With OFR2, we obtain for the Mo-Co-Al compound MoCo4Al5 (space group P4/mmm) a unit cell volume (Z = 1) of 119.1 Å³ and a volume per atom of 11.91 Å³.
With r²SCAN, we obtain for lithium uranium oxide (Li2UO4) (space group Cmmm) a unit cell volume of 179.0 Å³ and a number of formula units Z of 2.
Calculations on Hg6Se4TeS (space group Cm) with Stillinger-Weber (force field) yield a unit cell volume of 683.0 Å³ and a number of formula units Z of 2.
Calculations on olivine-type Mg2SiS4 (space group Pnma) with r²SCAN yield a unit cell volume (Z = 4) of 558.0 Å³ and a volume per atom of 19.93 Å³.
With r²SCAN, we obtain for CsFe2As2 (space group I4/mmm) a unit cell volume of 243.2 Å³ and a number of formula units Z of 2.
Calculations on HfZr2TaSi4 (space group Pmmm) with PBEsol yield a unit cell volume of 135.0 Å³, a number of formula units Z of 1 and a volume per atom of 16.87 Å³.
Calculations on pyrite PtP2 with PET-OMAD-S (machine-learned potential) yield a unit cell volume (12 atoms) of 184.7 Å³.
Calculations on the Er-Pd-In compound Er2Pd2In (space group P4/mbm) with PBE yield a unit cell volume of 217.9 Å³, a number of formula units Z of 2 and a volume per atom of 21.79 Å³.
With PET-OMat-S (machine-learned potential), we obtain for CsRb2InBr2Cl2 (space group P2/m) a unit cell volume of 330.2 Å³, a number of atoms in the cell of 8 and a volume per atom of 41.28 Å³.
Calculations on magnesium scandium gold silicide (MgScAu2Si2) (space group P-6m2) with MACE-MPA-0 (machine-learned potential) yield a unit cell volume of 106.1 Å³ and a number of atoms in the cell of 6.
Calculations on strontium gold aluminum germanide (Sr2Au4Al3Ge) (space group P-4m2) with r²SCAN yield a unit cell volume (10 atoms) of 212.7 Å³ and a volume per atom of 21.27 Å³.
Calculations on Tl2BiSbTe4 (space group C2/m) with PBEsol yield a unit cell volume (16 atoms) of 529.3 Å³.
Calculations on the Co-Cu-Al compound CoCuAl2 (space group P4/mmm) with EAM (force field) yield a unit cell volume (4 atoms) of 53.45 Å³.
Calculations on MnTe5 (space group P2/m) with MS1 yield a unit cell volume of 186.8 Å³ and a number of formula units Z of 1.
With PET-OMat-S (machine-learned potential), we obtain for Ba4La4SbAs3 (space group Amm2) a unit cell volume (24 atoms) of 848.7 Å³.
With r2SCAN+rVV10, we obtain for CaSnP2S6 (space group P21) a unit cell volume of 443.4 Å³ and a number of formula units Z of 2.
With PBEsol, we obtain for Y3Sc2SiTe5 (space group C2/m) a unit cell volume of 624.2 Å³ and a number of atoms in the cell of 22.
With r2SCAN+U+rVV10, we obtain for CrVTeBr3 (space group Pm) a unit cell volume (6 atoms) of 152.0 Å³.
With r2SCAN+D4, we obtain for H2Si2O3 (space group C2) a unit cell volume of 341.3 Å³ and a number of formula units Z of 4.
With r2SCAN+rVV10, we obtain for cesium silver zinc iodide (CsAgZnI4) (space group P21/m) a unit cell volume (14 atoms) of 546.3 Å³ and a volume per atom of 39.02 Å³.
Calculations on Na2ZrS3 (space group C2/m) with r²SCAN yield a unit cell volume of 504.2 Å³ and a number of atoms in the cell of 24.
With rev-vdW-DF2, we obtain for tungsten telluride (WTe2) (space group Cmce) a unit cell volume of 306.3 Å³, a number of formula units Z of 4 and a volume per atom of 25.52 Å³.
With r²SCAN, we obtain for molybdenum nitride (Mo5N4) (space group Cm) a unit cell volume of 384.1 Å³, a number of formula units Z of 4 and a volume per atom of 10.67 Å³.
Calculations on GeSnO4 (space group P-4m2) with SevenNet-l3i5 (machine-learned potential) yield a unit cell volume of 67.30 Å³ and a number of atoms in the cell of 6.
Calculations on the Mg-Ag-Al compound Mg2Ag6Al (space group P42/mnm) with r²SCAN yield a unit cell volume of 308.0 Å³ and a number of atoms in the cell of 18.
With r²SCAN, we obtain for palladium platinum boride (Pd2PtB2) (space group C2) a unit cell volume (Z = 4) of 243.1 Å³.
With r²SCAN, we obtain for cobalt tantalum silicide (Co2TaSi) (space group Fm-3m) a unit cell volume (16 atoms) of 200.2 Å³.
With CAM-B3LYP+SOC, we obtain for LuSbTe (space group I4/mmm) a unit cell volume (Z = 4) of 332.9 Å³.
Calculations on AlB2-type NbB2 with r²SCAN yield a unit cell volume (3 atoms) of 27.68 Å³ and a volume per atom of 9.226 Å³.
With r2SCAN+SOC, we obtain for Ta4Ge3P (space group C2) a unit cell volume of 275.4 Å³, a number of formula units Z of 2 and a volume per atom of 17.21 Å³.
With r2SCAN+D3(BJ), we obtain for thallium gallium sulfide (TlGaS2) (space group P3m1) a unit cell volume (8 atoms) of 192.6 Å³.
With r2SCAN+rVV10, we obtain for rubidium sodium calcium bromide (RbNa3Ca4Br12) (space group Im-3) a unit cell volume of 1262 Å³ and a number of atoms in the cell of 40.